Simulation summary

Compound & Space group & Method & Remark & Bulk over shear modulus & Longitudinal sound speed [km/s] & Transverse sound speed [km/s] & Mean sound speed [km/s] & Debye temperature [K] & Minimum lattice thermal conductivity [W/(m K)] \\
\hline
Sr3Zn2Al7 & R-3m, No. 166 & r²SCAN & metallic, and in good metals electrons carry most of the heat & 1.31 & 5.60 & 3.45 & 3.80 & 408 & 0.90 \\
Ba3Sc2O5Te & P4/mmm, No. 123 & r²SCAN & - & 1.68 & 5.08 & 2.92 & 3.25 & 362 & 0.85 \\
Ba2PdGa10 & I4/mmm, No. 139 & r²SCAN & metallic, and in good metals electrons carry most of the heat & 2.04 & 3.95 & 2.15 & 2.40 & 259 & 0.60 \\
CdBeS2 & Pmc21, No. 26 & r²SCAN & - & 2.33 & 5.42 & 2.83 & 3.17 & 352 & 0.86 \\
Yb2Au2Pb & P4/mbm, No. 127 & r²SCAN & metallic, and in good metals electrons carry most of the heat & 2.52 & 2.79 & 1.42 & 1.59 & 164 & 0.38 \\
Mn2IrPt9 & P4/mmm, No. 123 & r²SCAN & metallic, and in good metals electrons carry most of the heat & 2.67 & 4.39 & 2.20 & 2.46 & 297 & 0.80 \\
Sc3CoPd2 & P4/mmm & r²SCAN & metallic, and in good metals electrons carry most of the heat & 2.30 & 5.23 & 2.74 & 3.07 & 354 & 0.90 \\
V10Ge7 & P-31m, No. 162 & r²SCAN & metallic, and in good metals electrons carry most of the heat & 1.22 & 6.08 & 3.81 & 4.19 & 517 & 1.3 \\
Cu4O(PO4)2 & Pnma, No. 62 & r²SCAN & - & 2.48 & 6.12 & 3.13 & 3.51 & 465 & 1.4 \\
BaSi2P2 & P42mc & r²SCAN & - & 1.51 & 5.70 & 3.38 & 3.74 & 389 & 0.84 \\
Mg4Rh2PdAg & R-3m, No. 166 & r²SCAN & metallic, and in good metals electrons carry most of the heat & 2.09 & 5.05 & 2.73 & 3.05 & 364 & 0.94 \\
LaIr3Zn2 & P6/mmm, No. 191 & r²SCAN & metallic, and in good metals electrons carry most of the heat & 2.46 & 4.52 & 2.32 & 2.60 & 298 & 0.76 \\
ScVPd6 & P4/mmm, No. 123 & r²SCAN & metallic, and in good metals electrons carry most of the heat & 2.27 & 5.18 & 2.73 & 3.05 & 368 & 0.97 \\
AgSiP & R3m, No. 160 & r²SCAN & - & 2.27 & 5.12 & 2.70 & 3.02 & 328 & 0.78 \\
Sc5Ni4Au & P4/mmm & r²SCAN & metallic, and in good metals electrons carry most of the heat & 2.67 & 5.12 & 2.56 & 2.87 & 337 & 0.88 \\
Mg2Rh2Ge & P4/mbm & r²SCAN & metallic, and in good metals electrons carry most of the heat & 2.60 & 5.27 & 2.66 & 2.98 & 349 & 0.91 \\